Calculated properties

wurtzite MgSe in P63mc, V on Mg's site
functional: r²SCAN+rVV10 with HSE06 band edges
no. of unpaired e⁻ (charge +2): 1
no. of unpaired e⁻ (charge +1): 2
no. of unpaired e⁻ (charge 0): 3

α-vanadium pentoxide in Pmmn, interstitial vanadium
functional: r²SCAN+rVV10 with HSE06 band edges
no. of unpaired e⁻ (charge +5): 0.00
no. of unpaired e⁻ (charge +3): 2
no. of unpaired e⁻ (charge +2): 3

AgSnO(PO4) in C2/c, Cr substituting for Sn (CrSn)
functional: r²SCAN with HSE06 band edges
remark: further charges may be stable
no. of unpaired e⁻ (charge 0): 2
no. of unpaired e⁻ (charge -1): 3

BaSn2O3 in C2/c, Co substituting for Sn (CoSn)
functional: r²SCAN with HSE06 band edges
remark: further charges may be stable
no. of unpaired e⁻ (charge 0): 3
no. of unpaired e⁻ (charge -1): 2

BaTi4O9 (barium tetratitanate) in Pmmn, Ba-site vacancy (VBa)
functional: r²SCAN with HSE06 band edges
no. of unpaired e⁻ (charge +4): 0.00
no. of unpaired e⁻ (charge +3): 1
no. of unpaired e⁻ (charge +2): 2
no. of unpaired e⁻ (charge +1): 1
no. of unpaired e⁻ (charge 0): 0.00
no. of unpaired e⁻ (charge -2): 0.00

AgCd2AlTe4 in I-42m, antisite Ag on the Cd sublattice (AgCd)
functional: r²SCAN+rVV10 with HSE06 band edges
no. of unpaired e⁻ (charge 0): 1
no. of unpaired e⁻ (charge -1): 0.00

Ba3V2O8 (barium orthovanadate) in R-3m, Fe substituting for vanadium (Fe(V))
functional: r²SCAN with HSE06 band edges
remark: further charges may be stable
no. of unpaired e⁻ (charge +1): 2
no. of unpaired e⁻ (charge 0): 3
no. of unpaired e⁻ (charge -1): 4
no. of unpaired e⁻ (charge -2): 5

Sr2GaSbO6 in I4/m, Sr-site vacancy (VSr)
functional: r²SCAN with HSE06 band edges
no. of unpaired e⁻ (charge -1): 1
no. of unpaired e⁻ (charge -2): 0.00

HfS3 (hafnium trisulfide) in Cmcm, Hf-site vacancy (VHf)
functional: r²SCAN+rVV10 with HSE06 band edges
remark: further charges may be stable
no. of unpaired e⁻ (charge +2): 0.00
no. of unpaired e⁻ (charge +1): 1
no. of unpaired e⁻ (charge -1): 1
no. of unpaired e⁻ (charge -2): 0.00

TaI2Cl2 in Immm, Cl-site vacancy (VCl)
functional: r²SCAN+rVV10 with HSE06 band edges
no. of unpaired e⁻ (charge +1): 0.00
no. of unpaired e⁻ (charge 0): 1

CdGa4Sb4Se in R3m, Ga-site vacancy (VGa), site 3a at 0 0 0.4
functional: r²SCAN+rVV10 with HSE06 band edges
remark: further charges may be stable
no. of unpaired e⁻ (charge -2): 1
no. of unpaired e⁻ (charge -3): 0.00

Zn2GeSiP4 in I-4, As on Si's site
functional: r²SCAN with HSE06 band edges
no. of unpaired e⁻ (charge +1): 0.00
no. of unpaired e⁻ (charge 0): 1
no. of unpaired e⁻ (charge -1): 0.00

TiSnO3 in P2_1/m, In substituting for Sn (InSn)
functional: r²SCAN+rVV10 with HSE06 band edges
no. of unpaired e⁻ (charge +1): 0.00
no. of unpaired e⁻ (charge 0): 1
no. of unpaired e⁻ (charge -1): 0.00

wolframite-type ScNbO4 in P2/c, Nb on Sc's site
functional: r²SCAN with HSE06 band edges
no. of unpaired e⁻ (charge +2): 0.00
no. of unpaired e⁻ (charge +1): 1
no. of unpaired e⁻ (charge 0): 2
no. of unpaired e⁻ (charge -1): 3

Ba4TiN4 in P-1, O substituting for N (ON), site 2i at 0.46 0.18 0.13
functional: r²SCAN with HSE06 band edges
remark: further charges may be stable
no. of unpaired e⁻ (charge +1): 0.00
no. of unpaired e⁻ (charge 0): 1

Ag2Al2Te3Se in C2, Se-site vacancy (VSe)
functional: r²SCAN+rVV10 with HSE06 band edges
no. of unpaired e⁻ (charge +2): 0.00
no. of unpaired e⁻ (charge 0): 0.00
no. of unpaired e⁻ (charge -1): 1
no. of unpaired e⁻ (charge -2): 0.00